* ZnAl4As4Se in R3m: r2SCAN+rVV10 calculated energy gap 1.8 eV
* rhombohedral CoCaF$_{6}$ in No. 148: r2SCAN+U effective density of states for holes at T = 300 K 7.3e+20 cm⁻³, E(VB) − E(VB−1) in the spin channel of the valence-band maximum 0.06 eV, energy separation between the spin-up and spin-down valence-band maxima 0.39 eV
* Ni(NO3)2·2H2O in P21/c: DFT-HSE06 max abs(m) in Ni atomic spheres 1.73 μ_B
* monoclinic InCu$_{2}$ in No. 15, +1.2% biaxial strain in the (010) plane: DFT-r2SCAN volume per atom 15 Å3/atom
* monoclinic Au$_{2}$IrBa$_{8}$ in No. 12: r2SCAN+rVV10 single-crystal elastic constant C44 5.1 GPa, single-crystal elastic constant C55 4.1 GPa, single-crystal elastic constant C66 5.6 GPa, single-crystal elastic constant C15 -0.3 GPa, single-crystal elastic constant C25 0.7 GPa, single-crystal elastic constant C35 -2.3 GPa
* trigonal Mo$_{2}$WS$_{5}$Te in No. 156, -0.5% biaxial strain in the (0001) plane: r2SCAN+D3(BJ) lattice constant a 3.209 angstrom, lattice parameter c 18.98 angstrom, density 6.507 g/cc, mean nearest-neighbour distance 2.438 angstrom, shortest bond length from Mo to its first coordination sphere 2.390 angstrom, maximum distance from Mo to its first-shell neighbors 2.691 angstrom
* tetragonal CoMnVTi in No. 99: DFT-r2SCAN m(V) 0.42 μ_B, m(Mn) -0.55 μ_B, m(Co) 1.27 μ_B
* monoclinic Pt$_{3}$IrNi$_{4}$ in No. 12: DFT-r2SCAN density of states at the Fermi level with spin-orbit coupling 1.03 per eV per atom, cohesive energy per atom with spin-orbit coupling (SOC) 5.08 eV/atom
* rhombohedral Ga$_{7}$Se$_{10}$ in No. 155, nitrogen at the selenium position (NSe), site 18f at 0.06 0.86 0.13: r2SCAN+rVV10 with HSE06 band edges (0/+1) CTL above the VBM 0.57 eV, (0/+1) CTL below the CBM 1.98 eV, (-1/0) CTL above the VBM 0.62 eV, (-1/0) CTL below the CBM 1.93 eV
* Zr2WMo3 in R-3m: DFT-PBEsol lowest zone-center optical phonon frequency (negative if imaginary) 149.4 cm-1, ab-plane electron-phonon resistivity at 300 K 12.09 μΩ-cm, ρ$_{c}$ (phonon-limited, 300 K) 12.79 μΩ-cm, electron-phonon coupling constant λ 0.270, 300 K electron mean free path 10.57 nm
* rhombohedral Sb$_{10}$Te$_{3}$ in No. 166: r2SCAN with spin-orbit coupling E$_{inv}$ (r2SCAN, negative for inverted bands) -0.93 eV
* monoclinic Ba$_{7}$Na$_{2}$Si$_{2}$S$_{7}$ in No. 11: r2SCANh calculated smallest direct gap 2.17 eV, calculated E$_{g}$ (with SOC) 2.13 eV, density 3.71 g/cc, formation energy ΔE$_{cp}$ relative to the most competing phases 40 meV atom⁻¹
* monoclinic ZrAg$_{2}$Se$_{2}$S in No. 12: DFT-r2SCAN electron mass parallel to the b-axis 0.78 m_0, electron mass 2° off the [101] direction 2.8 m_0, m$_{e}$* (22° from c*) 9.3 m_0
* rhombohedral CdK$_{4}$Cl$_{6}$ in No. 167, (11$\bar{2}$0) surface, outermost layer 2 K, subsurface 2 Cl, from the bulk band edges: DFT-HSE06 surface electron affinity (EA) 1.3 eV
* PdSbO4 in I41md: DFT-r2SCAN N(E$_{F}$) 0.12 per eV per atom
* monoclinic B$_{8}$O in No. 8: DFT-r2SCAN E above hull 20 meV atom⁻¹, cohesive energy E$_{c}$ 6.38 eV/atom, density 2.57 g/cc
* wurtzite BP in P63mc: r2SCAN+rVV10 net magnetic moment μ 0.0 μ_B/atom
* monoclinic Hf$_{2}$SnSSe$_{5}$ in No. 8: optB88-vdW (remark: doubtful: it includes the strain energy of another functional's geometry) ΔH$_{f}$ -1.1 eV/atom
* In4AlP4As in R3m, +1% biaxial strain in the (11-20) plane: DFT-r2SCAN average electron effective mass 0.08 m_0
* β-AlCo, +3.6% shear strain between [110] and [001]: MEAM (force field) (remark: without LO-TO splitting) highest Γ-point phonon frequency 335 cm-1
* monoclinic Cr$_{2}$FeSeS$_{3}$ in No. 8: r2SCAN+U and HSE06 centre of the most intense infrared absorption band 330 cm-1, integrated IR intensity (strongest peak) 446 km/mol, total intensity of the IR-active modes 2101 km/mol, ω$_{LO}$,max 382 cm-1
* tetragonal Pd$_{4}$SrTe$_{2}$ in No. 136: DFT-r2SCAN Drude plasma frequency 3.06 eV, root-mean-square Fermi velocity 4.00 ×10⁵ m/s, ρ$_{0λ}$ product 22.7 ×10⁻¹⁶ Ω m², minimum plasma frequency 1.82 eV, maximum plasma frequency 4.64 eV, resistivity–mean free path product along the best axis 10.2 ×10⁻¹⁶ Ω m²
* Zr4TiRu5 in P4/mmm: DFT-r2SCAN average partial charge on zirconium by Bader partitioning 1.54 e, average partial charge on titanium by Bader partitioning 1.45 e, average partial charge on ruthenium by Bader partitioning -1.52 e
* triclinic V$_{2}$ZnO$_{2}$F$_{8}$ in No. 2: r2SCAN+rVV10 E above hull 0.0 meV atom⁻¹, cohesive energy E$_{c}$ 4.71 eV/atom, density 3.36 g/cc